Computed values

We ran LDA on a neutral vacant W site (next to 3 S and 3 Se) in W<sub>3</sub>MoS<sub>6</sub>Se<sub>2</sub> (P-6m2, No. 187) (36-atom cell) and found that its computed energy separation between the highest filled and lowest empty states is 0.000 eV.

We ran HISS on haydeeite (MgH<sub>6</sub>Cu<sub>3</sub>O<sub>6</sub>Cl<sub>2</sub>) and found that its computed energy separation between the highest filled and lowest empty states is 4.909 eV and its largest single-site spin moment (m<sub>max</sub>) is 0.794 μB.

When Ag on the Cd site (site 4 of 8) in Cd<sub>8</sub>S<sub>4</sub>SeTe<sub>3</sub> (Cm, No. 8) (12.5% Ag) is calculated with PBEsol, the computed energy separation between the highest filled and lowest empty states is 0.000 eV.

When a neutral vacant S site in Pb<sub>4</sub>SSe<sub>3</sub> (Imm2, No. 44) (32-atom cell) is calculated with HSE06, the computed energy separation between the highest filled and lowest empty states is 0.000 eV.